First-principles data

According to HSE06 with spin–orbit coupling, the InₓGa₁₋ₓP (x = 0.5625)/InₓGa₁₋ₓP (x = 0.5) interface, (110) orientation, at the in-plane lattice constant of GaAs has a CBO (In₀.₅Ga₀.₅P − In₀.₅₆₂₅Ga₀.₄₃₇₅P) of 0.0580 eV, a VBO (In₀.₅₆₂₅Ga₀.₄₃₇₅P − In₀.₅Ga₀.₅P) of 0.0368 eV, a calculated energy gap of In₀.₅₆₂₅Ga₀.₄₃₇₅P of 1.85 eV and a calculated energy gap of In₀.₅Ga₀.₅P of 1.95 eV. At the r2SCAN+U level, BaMoO3 (space group P4/mmm) shows a volume per atom of 14 Å3/atom. Experimentally, TiIr (phase not stated) at ambient pressure has a band gap of 0 eV (a metal, no gap). According to r2SCAN, CsCl-type TiIr (at 12 GPa) has a calculated energy gap of 0.0 eV. At the DD-r2SCANH level, AlSiCN (space group Pmn2₁, No. 31) shows a calculated energy gap of 4.6 eV. According to an estimate of Ce³⁺'s light (r2SCAN+U ΔSCF and a learned potential's force constants), the barium calcium chloride BaCaCl₄ (space group P2/c, No. 13) has a predicted Stokes shift ΔS of the Ce³⁺ activator of 0.14 eV and an est. emission FWHM per band (Ce³⁺ doublet, 300 K) of 145 meV. According to an index that was given by hand, the lutetium iridium indium boride Lu₂Ir₅InB₂ (space group P4/mbm, No. 127) (gap: HSE06) (remark: with an index that was given by hand) has a mask-induced best-focus difference between two pitches of 5.1 nm, a layer thickness d (OD = 3, λ = 193 nm) of 49 nm, an image contrast of the mask's dense lines of 97.0 %, a film refractive index at 193 nm of 2.38 and a film k at 193 nm of 2.13. According to r2SCAN, intermetallic LaScTiIr₂ (space group I4̄m2, No. 119) has a Ti 3d orbital occupancy per atom of 2.7, a centre of gravity of the occupied Ti 3d states with respect to the Fermi energy of -2.14 eV, an Ir 5d orbital occupancy per atom of 8.1 and a centre of gravity of the occupied Ir 5d states with respect to the Fermi energy of -3.06 eV. At the r2SCAN+rVV10 level, intermetallic BaSr₂Au (space group Cmcm, No. 63) shows a calculated electronic band gap of a single layer of 0.00 eV. At the HSE06 with spin–orbit coupling level, Ga₄GeSb₂Se (space group I4̄2m, No. 121) shows an a-axis electrical conductivity per relaxation time σ/τ of the undoped material at 300 K of 1.1e-05 ×10¹⁸ per Ω m s, an a-axis electrical conductivity per relaxation time σ/τ of the undoped material at 600 K of 0.011 ×10¹⁸ per Ω m s, an a-axis electrical conductivity per relaxation time σ/τ of the undoped material at 900 K of 0.16 ×10¹⁸ per Ω m s, a c-axis electrical conductivity per relaxation time σ/τ of the undoped material at 300 K of 1e-05 ×10¹⁸ per Ω m s, a c-axis electrical conductivity per relaxation time σ/τ of the undoped material at 600 K of 0.011 ×10¹⁸ per Ω m s and a c-axis electrical conductivity per relaxation time σ/τ of the undoped material at 900 K of 0.15 ×10¹⁸ per Ω m s. According to r2SCAN, intermetallic BaSr₂Ga₄ (space group Immm, No. 71) has an unscreened free-carrier plasma energy ħω_p of 2.47 eV, a minimum unscreened ħω_p over polarizations of 1.95 eV, a ħω of the lowest plasmon of 10.54 eV, a LSPR quality factor −ε′/ε″ (λ = 633 nm) of 0.01, an absorptance averaged over the solar spectrum in the opaque limit of 54 % and a luminous transmittance of a 10 nm thick film of 37 %. At the r2SCAN level, the yttrium indium germanide Y₅InGe₂ (space group I4/mcm, No. 140) shows an Y 4d partial density of states at the Fermi level per eV per Y atom of 0.68, an In 5s partial density of states at the Fermi level per eV per In atom of 0.006, an In 5p partial density of states at the Fermi level per eV per In atom of 0.13, a Ge 4s partial density of states at the Fermi level per eV per Ge atom of 0.009 and a Ge 4p partial density of states at the Fermi level per eV per Ge atom of 0.11. At the TASK level, MgPb₃S₃Se (space group R3m, No. 160) (+3% (0001) biaxial strain) shows a median energy of optical transitions of 4.438 eV. According to r2SCAN, the zirconium indium carbide Zr₄InC₂ (space group R3̄m, No. 166) has an indium electric field gradient (Vzz) of -28.0 ×10²¹ V/m², an asymmetry parameter η of the In EFG tensor of 0.00, an abs(CQ) for In of 523 MHz, an In NQR frequency ν_NQR (highest line) of 87.1 MHz, a carbon electric field gradient (Vzz) of 0.14 ×10²¹ V/m² and an asymmetry parameter η of the C EFG tensor of 0.00. At the r2SCAN level, CdAlInSeTe₃ (space group P1, No. 1) shows an electron effective mass m* of 0.18 m_e. At the r2SCAN level, intermetallic ScMg₆Ag (space group P4/mmm, No. 123) shows an elastic stiffness C11 of 93.7 GPa, an elastic stiffness C12 of 12.6 GPa, an elastic stiffness C13 of 40.5 GPa, an elastic stiffness C33 of 57.2 GPa, an elastic stiffness C44 of 49.8 GPa and an elastic stiffness C66 of 20.0 GPa. At the PBEsol level, Li₃SbS₄ (lithium thioantimonate) (space group P4̄3m, No. 215) (remark: doubtful) shows an ε∞ (isotropic average) of 4.724 and a long-wavelength refractive index n∞ averaged over polarisation directions of 2.173. According to r2SCAN+U, Fe₂(SeO₄)₃ (iron(III) selenate) (space group R3̄, No. 148) (absolute temperature 300 K) has a median free path of the heat carriers of 5.6 nm, a median group velocity of heat-carrying phonons of 2.1 km s⁻¹ and a median τ of heat-carrying phonons of 2.7 ps. According to r2SCAN, ZrPt2 (space group I4/mmm) has an unscreened free-carrier plasma energy ħω_p of 4.34 eV, a minimum unscreened ħω_p over polarizations of 3.92 eV, a ħω of the lowest plasmon of 11.87 eV, an absorptance averaged over the solar spectrum in the opaque limit of 50 %, a luminous transmittance of a 10 nm thick film of 31 % and a width of the hyperbolic region of 0.00 eV. At the r2SCAN level, intermetallic LaAgAu (space group Pmma, No. 51) shows a density of states at the Fermi energy including spin-orbit interaction of 0.69 per eV per atom. According to PBEsol, the strontium nickel tin silicide Sr₂Ni₂SnSi₃ (space group Cm, No. 8) (uniaxial strain ε = -1.5% along [100]) has a calculated energy gap of 0.0 eV. According to r2SCAN+U, the manganese niobium oxide MnNbO₄ (space group C2/m, No. 12) (absolute temperature 300 K) has a median speed of heat-carrying phonons along the highest-κ direction of 2.7 km s⁻¹ and a median heat-carrier lifetime in the most thermally conductive direction of 7.2 ps. According to r2SCAN, intermetallic Mg₈Zn₂In (space group C2/m, No. 12) has a volume-specific absorption cross-section σ_abs/V of a small sphere in H₂O (400–700 nm) of 7.2 μm²/μm³ and a volume-specific absorption cross-section σ_abs/V of a small sphere in H₂O (700–1350 nm) of 2.0 μm²/μm³. According to HSE06, interstitial hydrogen in RbTmP₄O₁₂ (space group P2₁/c, No. 14) (remark: 4f levels left out) has a transition level ε(+/−) measured from the VBM of 4.47 eV and a transition level ε(+/−) measured down from the CBM of 3.11 eV. At the PBEsol level, ZrSn2C3 (space group Imm2) shows an aggregate shear-wave velocity VS of 2.851 km s⁻¹ and a Debye temperature derived from elastic moduli of 377.1 K.